Within r2SCAN meta-GGA, Ga1 In3 P3 Sb1 (space group Cm, No. 8) (uniaxial [010] strain of +3%) is found to have a longest distance from P to its first shell of neighbours of 2.638 Å and a mean transverse strain of -0.814 %.